Calculations on CaLa2I6 (C2/m) with r²SCAN+rVV10 yield a mean Bader basin volume (Ca) of 14.4 Å³, a mean Bader basin volume (La) of 26.6 Å³ and a mean Bader basin volume (I) of 49.8 Å³.
Calculations on NaGeWO5 (C2/c) with r²SCAN+U yield a mean Bader basin volume (Na) of 8.8 Å³, a mean Bader basin volume (Ge) of 7.9 Å³, a mean Bader basin volume (W) of 9.5 Å³ and a mean Bader basin volume (O) of 15.1 Å³.
With r2SCAN, we obtain for NiPt2Au (P4/mmm, tetragonal) a mean Bader basin volume (Ni) of 9.5 Å³, a mean Bader basin volume (Pt) of 16.6 Å³ and a mean Bader basin volume (Au) of 16.4 Å³.
With r2SCAN, we obtain for ScTiBe2Si2 (P-3m1, trigonal) a mean Bader basin volume (Sc) of 11.1 Å³, a mean Bader basin volume (Ti) of 10.5 Å³, a mean Bader basin volume (Be) of 3.5 Å³ and a mean Bader basin volume (Si) of 26.9 Å³.
With r2SCAN, we obtain for NiPt3 (Pmmn, orthorhombic) a mean Bader basin volume (Ni) of 10.0 Å³.
With r2SCAN, we obtain for Ir2ZnIn4 (R-3m, rhombohedral) a mean Bader basin volume (Ir) of 25.2 Å³, a mean Bader basin volume (Zn) of 18.7 Å³ and a mean Bader basin volume (In) of 20.7 Å³.
With r2SCAN, we obtain for MgCuZn (P-4m2, tetragonal) a mean Bader basin volume (Mg) of 6.4 Å³, a mean Bader basin volume (Cu) of 18.7 Å³ and a mean Bader basin volume (Zn) of 19.6 Å³.
Calculations on BaCr2(P2O7)2 (P-1, triclinic) with r²SCAN+U yield a mean Bader basin volume (Ba) of 24.9 Å³, a mean Bader basin volume (Cr) of 7.6 Å³, a mean Bader basin volume (P) of 2.8 Å³ and a mean Bader basin volume (O) of 15.0 Å³.